Formula	Space group	Case	Theory	Result
BaCuScSe3	Cmcm, #63	-	r2SCAN	bulk elastic modulus 55 GPa
BaZnP2O7	P-1, #2	V_Zn center	r2SCAN with HSE06 band edges	emission FWHM at 300 K for electron capture in charge state -1 0.82 eV
sodium vanadium jarosite (NaV3(SO4)2(OH)6)	-	-	r2SCAN+U with the gap of HSE06, with independent particles	film k at 193 nm 0.20; film RI at 193 nm 1.78
Sc5GaGe2	I4/mcm, #140	-	r2SCAN	Ge NQCC (absolute value) 32.1 MHz; position of the highest-frequency peak in the germanium NQR spectrum 5.23 MHz
LaRuGe	I4/mmm, #139	-	r2SCAN	CIE L* 77; CIE 1976 a* coordinate 0.00; color parameter b* -2; chroma (C*_ab) 2
Sn3O4	Pbam, #55	-	r2SCAN	clamped-ion dielectric permittivity ε(∞) 5.30; ionic contribution to the dielectric constant 9.96; n 2.30; refractive index anisotropy (Δn) 0.444; below-bandgap Fresnel reflectance 0.156; α_e 16.3 Å³ per formula unit
CuPaSn2S5	Cmc21, #36	-	r2SCAN+rVV10 shifted to the HSE06 gap	refractive index for 589 nm light polarised parallel to the a-axis 3.62; refractive index at 589 nm for light polarized along b 3.79; refractive index n_c at 589 nm 3.42
LuCrO3	Pnma	-	r2SCAN+U	electron effective mass along the a axis 1.4 m_e; electron effective mass along the b axis 1.4 m_e; electron effective mass along c 1.4 m_e
TaCoIrZn	F-43m, #216	-	r2SCAN	log-log slope of magnetic moment versus volume 1.15; incompressibility K 230 GPa
Cs3MnO4	Imm2, #44	-	r2SCAN+U	net magnetic moment μ 0.25 Bohr magnetons per atom
Ba2Ga3Bi2	C2/m, #12	-	r2SCAN+rVV10	Im ε_inter at ħω = 3 eV 15; Im ε_inter at ħω = 5 eV 6.4
Y4MgRu2Zn	R-3m	-	r2SCAN	plasma frequency 4.03 eV; rms band velocity at the Fermi level 4.95 ×10⁵ m/s; figure of merit ρ_0λ 15.3 ×10⁻¹⁶ Ω m²; minimum unscreened plasma frequency 3.87 eV; largest principal plasma frequency 4.10 eV; electrical resistivity times electron mean free path (ρ·λ) for transport along the best axis 14.7 ×10⁻¹⁶ Ω m²